First-principles data

| compound | space group | case | functional | volume [Å³ per atom] |
|---|---|---|---|---|
| monoclinic CaI₄Sn | C2/m | - | LDA | 37.9 |
| triclinic C₁₆H₂₀Mo₆N₆NiO₂₂ | P1̄ | - | r2SCAN+rVV10 | 10.2 |
| orthorhombic Cl₇Na₃Sn₂ | Cmc2₁ | - | r2SCAN+rVV10 | 25.7 |
| tetragonal CaGeIr₂Si | I4mm | - | r²SCAN | 17.3 |
| orthorhombic ordered AlP₀.₇₅Sb₀.₂₅ | Amm2 | uniaxially strained by -1.2% along [100] | r²SCAN | 22.4 |
| tetragonal AgIr₅ | P4/mmm | - | GAM | 15.0 |
| rhombohedral AsMgNTh | R3̄m | - | r²SCAN | 20.3 |
| Mo3S4SeTe | Cm | at 6 GPa | LDA | 17.3 |
| Cd2STe | P3m1 | - | Stillinger-Weber (force field) | 29.1 |
| monoclinic Co₃PtTe₈ | C2/m | - | r2SCAN+rVV10 | 23.2 |
| trigonal Ge₃PbSiSn₇ | P3m1 | under 1.5 GPa pressure | GGA-PBEsol | 30.0 |
| monoclinic Bi₃S₃SbTe₃ | Pm | uniaxially strained by -0.8% along [010] | SevenNet-0+D3(BJ) (machine-learned potential) | 28.9 |
| tetragonal AuCuHgS₄Sn | I4̄ | - | OFR2 | 22.4 |
| Cd2SF2 | Cc | - | r2SCAN+D4 | 17.9 |
| tetragonal CaGa₂PdZn | I4̄m2 | - | LDA | 17.7 |
| trigonal As₃Na₁₃Sc₂ | P3̄m1 | - | r²SCAN | 34.2 |